According to MACE-MPA-0 (machine-learned potential), Mg4Pb in P-3m1, #164 has a unit cell volume of 123.8 Å³ and a number of atoms in the cell of 5.

At the GGA-PBEsol level, AgIn3 in I4/mmm, #139 shows a unit-cell volume of 178.7 Å³, a number of formula units Z of 2 and a volume per atom of 22.34 Å³.

According to r2SCAN+rVV10, LaNiI in P-3m1, #164 has a unit cell volume of 176.1 Å³ and a number of atoms in the cell of 6.

According to r²SCAN, Li2CoSnS4 in I-42m, #121 has a volume of the conventional unit cell of 333.9 Å³, a number of formula units Z of 2 and a volume per atom of 20.87 Å³.

According to r2SCAN+rVV10, La4SbTe2S in P2/m has a cell volume V (8 atoms) of 255.3 Å³.

At the r²SCAN level, ErYAl2O6 in Pmc21 shows a cell volume V (Z = 2) of 201.8 Å³.

According to r²SCAN, YHfNi2Al4 in Amm2 has a unit cell volume (Z = 2) of 261.5 Å³.

At the GGA-PBEsol level, Sr2AlMnO5F in Pmmm, #47 (remark: not the ground state) shows a cell volume V of 108.5 Å³ and a number of formula units Z of 1.

According to r2SCAN+rVV10, RbKIn2Te4 in I422, #97 has a volume of the unit cell of 559.4 Å³, a number of atoms in the cell of 16 and a volume per atom of 34.96 Å³.

At the r²SCAN level, CsAl2NbO6 in P-1 shows a unit cell volume of 282.4 Å³, a number of atoms in the cell of 20 and a volume per atom of 14.12 Å³.

According to MACE-MPA-0 (machine-learned potential), NpCo2 in Fd-3m, #227 has a conventional cell volume of 347.5 Å³ and a number of atoms in the cell of 24.

At the PET-OMAD-S (machine-learned potential) level, ScInN2 in Cmmm, #65 shows a unit-cell volume of 285.7 Å³ and a number of formula units Z of 6.

At the r²SCAN level, Au2PdSn in I-4m2, #119 shows a cell volume of 142.8 Å³ and a number of atoms in the cell of 8.

According to GGA-PBEsol, Sc4Ga5Si3 in Cm, #8 has a unit cell volume (24 atoms) of 411.9 Å³.

According to mBEEF, MgHg2SSe2 in Cmc21, #36 has a volume of the unit cell of 651.2 Å³ and a number of atoms in the cell of 24.

At the PBE+D3(BJ) level, HfSSe in P21/m, #11 shows a cell volume (Z = 2) of 138.2 Å³.